Simulation summary

With a dielectric-dependent hybrid with spin–orbit coupling, we obtain for the SrHfO3–LaScO3 heterointerface, (001) orientation, at the in-plane lattice constant of PbHfO3 a VBO (SrHfO3 − LaScO3) of -0.520 eV, a theoretical band gap Eg of SrHfO3 of 6.43 eV and a theoretical band gap Eg of LaScO3 of 6.09 eV.
With a dielectric-dependent hybrid with spin–orbit coupling, we obtain for the LaGaO3–NaNbO3 heterointerface, (001) orientation, at the in-plane lattice constant of LaGaO3 a VBO (LaGaO3 − NaNbO3) of 0.019 eV, a theoretical band gap Eg of LaGaO3 of 5.822 eV and a theoretical band gap Eg of NaNbO3 of 3.519 eV.
With HSE06 with spin–orbit coupling, we obtain for the InAlN (In content 12.5%)–AlGaN (Al content 75%) heterointerface, (0001) orientation, at the in-plane lattice constant of GaN (remark: this method failed a lab check: barrier for holes) a VBO (In0.125Al0.875N − Al0.75Ga0.25N) of -0.0404 eV.
Calculations on the InAlP (In content 43.75%)–AlGaAs (Al content 81.25%) heterointerface, (001) orientation, at the in-plane lattice constant of GaAs with HSE06 with spin–orbit coupling yield a VBO (In0.4375Al0.5625P − Al0.8125Ga0.1875As) of -0.359 eV, a theoretical band gap Eg of In0.4375Al0.5625P of 2.177 eV and a theoretical band gap Eg of Al0.8125Ga0.1875As of 1.967 eV.
Calculations on the AlAsSb (Sb content 18.75%)–Zn0.5Cd0.5S0.9375Se0.0625 heterointerface, (110) orientation, at the in-plane lattice constant of Ge with HSE06 with spin–orbit coupling yield a VBO (AlAs0.8125Sb0.1875 − Zn0.5Cd0.5S0.9375Se0.0625) of 1.489 eV, a theoretical band gap Eg of AlAs0.8125Sb0.1875 of 1.399 eV and a theoretical band gap Eg of Zn0.5Cd0.5S0.9375Se0.0625 of 2.483 eV.
With HSE06 with spin–orbit coupling, we obtain for the ZnTe–InAs heterointerface, (110) orientation, at the in-plane lattice constant of InAs a VBO (ZnTe − InAs) of -0.123 eV, a theoretical band gap Eg of ZnTe of 1.990 eV and a theoretical band gap Eg of InAs of 0.300 eV.
Calculations on the GeSn (Sn content 12.5%)–ZnCdS (Zn content 12.5%) heterointerface, (110) orientation, at the in-plane lattice constant of Ge0.875Sn0.125 with HSE06 with spin–orbit coupling yield a VBO (Ge0.875Sn0.125 − Zn0.125Cd0.875S) of 2.042 eV, a theoretical band gap Eg of Ge0.875Sn0.125 of 0.269 eV and a theoretical band gap Eg of Zn0.125Cd0.875S of 2.192 eV.
Calculations on the β-(Al0.25Ga0.75)2O3–β-(Al0.375Ga0.625)2O3 heterointerface, (−201) orientation, at the in-plane lattice constant of β-(Al0.375Ga0.625)2O3 with a dielectric-dependent hybrid with spin–orbit coupling (remark: this method failed a lab check: barrier for holes) yield a VBO (β-(Al0.25Ga0.75)2O3 − β-(Al0.375Ga0.625)2O3) of 0.089 eV.